{"compound": "ordered Sr0.5Ca0.5GaN", "space_group": "P4mm, no. 99", "system": "at 300 K", "method": "r²SCAN", "remark": "metallic, and in good metals electrons carry most of the heat; the lattice part leaves out scattering by electrons, so may be too high", "lattice thermal conductivity within one 100 nm grain (a) [W/(m K)]": 2.5, "lattice thermal conductivity within one 100 nm grain (b) [W/(m K)]": 2.5, "lattice thermal conductivity within one 100 nm grain (c) [W/(m K)]": 1.4}
{"compound": "AuF (gold monofluoride)", "space_group": "Pnma, no. 62", "system": "at 300 K", "method": "r2SCAN+rVV10", "lattice thermal conductivity within one 100 nm grain (a) [W/(m K)]": 2.0, "lattice thermal conductivity within one 100 nm grain (b) [W/(m K)]": 18, "lattice thermal conductivity within one 100 nm grain (c) [W/(m K)]": 1.9}
{"compound": "ilmenite-type zinc metasilicate", "system": "at 300 K", "method": "r²SCAN", "lattice thermal conductivity within one 100 nm grain (a) [W/(m K)]": 9.5, "lattice thermal conductivity within one 100 nm grain (b) [W/(m K)]": 9.5, "lattice thermal conductivity within one 100 nm grain (c) [W/(m K)]": 5.4}
{"compound": "Ca2SiO4 (C2S)", "space_group": "P21/c, no. 14", "system": "at 600 K", "method": "r²SCAN", "lattice thermal conductivity within one 100 nm grain (a) [W/(m K)]": 2.2, "lattice thermal conductivity within one 100 nm grain (b) [W/(m K)]": 1.9, "lattice thermal conductivity within one 100 nm grain (c) [W/(m K)]": 2.1}
{"compound": "MgZnNI", "space_group": "Pnma, no. 62", "system": "at 300 K", "method": "r²SCAN", "lattice thermal conductivity within one 100 nm grain (a) [W/(m K)]": 2.3, "lattice thermal conductivity within one 100 nm grain (b) [W/(m K)]": 2.4, "lattice thermal conductivity within one 100 nm grain (c) [W/(m K)]": 1.6}
{"compound": "BaCaTe2", "space_group": "R-3m", "system": "at 600 K", "method": "r2SCAN+rVV10", "lattice thermal conductivity within one 100 nm grain (a) [W/(m K)]": 1.7, "lattice thermal conductivity within one 100 nm grain (b) [W/(m K)]": 1.7, "lattice thermal conductivity within one 100 nm grain (c) [W/(m K)]": 1.9}
{"compound": "BaCdSbF", "space_group": "P4/nmm, no. 129", "system": "at 300 K", "method": "r2SCAN+rVV10", "lattice thermal conductivity within one 100 nm grain (a) [W/(m K)]": 1.9, "lattice thermal conductivity within one 100 nm grain (b) [W/(m K)]": 1.9, "lattice thermal conductivity within one 100 nm grain (c) [W/(m K)]": 1.1}
{"compound": "calcium zinc bismuth nitride (Ca2ZnBiN)", "space_group": "P4/mmm, no. 123", "system": "at 600 K", "method": "r²SCAN", "remark": "metallic, and in good metals electrons carry most of the heat; the lattice part leaves out scattering by electrons, so may be too high", "lattice thermal conductivity within one 100 nm grain (a) [W/(m K)]": 1.5, "lattice thermal conductivity within one 100 nm grain (b) [W/(m K)]": 1.5, "lattice thermal conductivity within one 100 nm grain (c) [W/(m K)]": 1.8}
{"compound": "Sr6CdZr(BO3)6", "space_group": "R-3, no. 148", "system": "at 300 K", "method": "r²SCAN", "lattice thermal conductivity within one 100 nm grain (a) [W/(m K)]": 1.2, "lattice thermal conductivity within one 100 nm grain (b) [W/(m K)]": 1.2, "lattice thermal conductivity within one 100 nm grain (c) [W/(m K)]": 1.4}
{"compound": "SrFe2O4", "space_group": "P21/m", "system": "at 300 K", "method": "r2SCAN+U", "lattice thermal conductivity within one 100 nm grain (a) [W/(m K)]": 5.8, "lattice thermal conductivity within one 100 nm grain (b) [W/(m K)]": 5.4, "lattice thermal conductivity within one 100 nm grain (c) [W/(m K)]": 3.2}
{"compound": "Gd3WO6Cl3", "space_group": "P63/m, no. 176", "system": "at 600 K", "method": "r²SCAN", "lattice thermal conductivity within one 100 nm grain (a) [W/(m K)]": 0.88, "lattice thermal conductivity within one 100 nm grain (b) [W/(m K)]": 0.88, "lattice thermal conductivity within one 100 nm grain (c) [W/(m K)]": 1.9}
{"compound": "Sr2MgSb2", "space_group": "Cmc21", "system": "at 600 K", "method": "r2SCAN+rVV10", "lattice thermal conductivity within one 100 nm grain (a) [W/(m K)]": 1.1, "lattice thermal conductivity within one 100 nm grain (b) [W/(m K)]": 0.66, "lattice thermal conductivity within one 100 nm grain (c) [W/(m K)]": 0.86}
{"compound": "strontium tungsten nitride (SrWN3)", "space_group": "C2/m, no. 12", "system": "at 300 K", "method": "r²SCAN", "lattice thermal conductivity within one 100 nm grain (a) [W/(m K)]": 3.4, "lattice thermal conductivity within one 100 nm grain (b) [W/(m K)]": 7.5, "lattice thermal conductivity within one 100 nm grain (c) [W/(m K)]": 4.7}
{"compound": "Gd3CuGeS7", "space_group": "P63, no. 173", "system": "at 600 K", "method": "r²SCAN", "lattice thermal conductivity within one 100 nm grain (a) [W/(m K)]": 0.85, "lattice thermal conductivity within one 100 nm grain (b) [W/(m K)]": 0.85, "lattice thermal conductivity within one 100 nm grain (c) [W/(m K)]": 0.95}
{"compound": "Cd2OS", "space_group": "Cmc21", "system": "at 300 K", "method": "r²SCAN", "lattice thermal conductivity within one 100 nm grain (a) [W/(m K)]": 3.0, "lattice thermal conductivity within one 100 nm grain (b) [W/(m K)]": 1.7, "lattice thermal conductivity within one 100 nm grain (c) [W/(m K)]": 2.1}
{"compound": "V2S3 (vanadium sesquisulfide)", "space_group": "P-1, no. 2", "system": "at 300 K", "method": "r²SCAN", "lattice thermal conductivity within one 100 nm grain (a) [W/(m K)]": 0.82, "lattice thermal conductivity within one 100 nm grain (b) [W/(m K)]": 0.90, "lattice thermal conductivity within one 100 nm grain (c) [W/(m K)]": 0.94}